DFT results

According to r2SCAN, SnGe3 [Pmn21, orthorhombic] has a volume of the conventional unit cell of 205.7 Å³ and a number of formula units Z of 2.
At the HSE06 level, ZrTi3Mo6Cr2 [R3m] shows a cell volume V (hexagonal axes) of 577.8 Å³, a number of formula units Z of 3 and a volume per atom of 16.05 Å³.
At the r2SCAN+rVV10 level, GaSiSb [Imm2, orthorhombic] shows a unit-cell volume of 304.2 Å³ and a number of formula units Z of 4.
At the SevenNet-0 (machine-learned potential) level, MoW3 [Fm-3m] shows a conventional cell volume of 258.4 Å³, a number of formula units Z of 4 and a volume per atom of 16.15 Å³.
According to r2SCAN, CaTa2C3 [P-3m1, trigonal] has a cell volume V of 74.94 Å³, a number of atoms in the cell of 6 and a volume per atom of 12.49 Å³.
According to r2SCAN, TiV5Mo2 [I4/mmm, tetragonal] has a volume of the unit cell of 228.5 Å³ and a number of atoms in the cell of 16.
At the r2SCAN level, Fr2RbK3H6 [Cm, monoclinic] shows a volume of the conventional unit cell of 650.2 Å³, a number of atoms in the cell of 24 and a volume per atom of 27.09 Å³.
At the PET-OMat-S (machine-learned potential) level, ScMnPb [P-62m, hexagonal] shows a cell volume (9 atoms) of 190.9 Å³.